Simulation summary

According to r²SCAN, tetragonal strontium dioxide in I4/mmm has a unit-cell volume (6 atoms) of 83.52 Å³.
At the vdW-DF3-opt2 level, monoclinic Ta2 Te3 in C2/m shows a unit cell volume of 521.0 Å³ and a number of atoms in the cell of 20.
According to r²SCAN+U+rVV10, monoclinic Cl7 Cr1 In4 in C2/m has a unit cell volume of 628.8 Å³ and a number of atoms in the cell of 24.
At the PBE+D3 level, monoclinic H1 I3 O9 Sr1 in P21/c shows a unit cell volume of 838.9 Å³, a number of atoms in the cell of 56 and a volume per atom of 14.98 Å³.
According to r²SCAN, monoclinic Hf1 Mn1 Sn2 in C2/m has a cell volume of 357.4 Å³ and a number of formula units Z of 4.
According to r²SCAN, monoclinic Co2 Zn1 Zr2 in C2/m has a unit cell volume (10 atoms) of 155.9 Å³.
At the r²SCAN level, rhombohedral Ru5 Si3 Zr2 in R-3m shows a cell volume V (hexagonal axes, Z = 3) of 427.5 Å³.
At the r²SCAN+SOC level, tetragonal Au2 Hf1 Ti1 in P4mm shows a volume of the conventional unit cell of 71.84 Å³ and a number of atoms in the cell of 4.